DFT results

AMSET without the carriers' screening of phonons (r2SCAN's bands fitted to HSE06's, with spin-orbit coupling) run on Rb2Sn2S3 [P21/c], temperature: 600, bands: hse06, carriers: holes, doping: 19 finished: μp at 600 K from AMSET = 0.0 cm² V⁻¹ s⁻¹, AMSET-calculated p-type mobility at 600 K along the axis with the second-highest mobility = 0.0 cm² V⁻¹ s⁻¹, fraction of hole scattering due to polar phonons in the pure crystal at 600 K = 94 %, intrinsic hole–polar-phonon scattering rate at 600 K = 1056.8 per ps, hole drift mobility μ computed using AMSET at a carrier density of 10¹⁹ cm⁻³ and 600 K = 0.0 cm² V⁻¹ s⁻¹, p-type conductivity at p = 10¹⁹ cm⁻³ and 600 K (AMSET) = 1 S/cm
AMSET without the carriers' screening of phonons (r2SCAN's bands fitted to HSE06's, with spin-orbit coupling) run on CuAu3Ga3AlTe8 [P-4] finished: μp at 600 K from AMSET = 73 cm² V⁻¹ s⁻¹, p-type PF_max (AMSET, 600 K) = 21.2 μW/(cm K²), AMSET-predicted Seebeck coefficient α at nh = 10¹⁹ cm⁻³ and T = 600 K = 343 μV K⁻¹, peak p-type ZT at 600 K with an assumed lattice thermal conductivity = 0.81, AMSET-calculated p-type mobility at 600 K along the axis with the second-highest mobility = 71 cm² V⁻¹ s⁻¹, intrinsic hole–polar-phonon scattering rate at 600 K = 49.2 per ps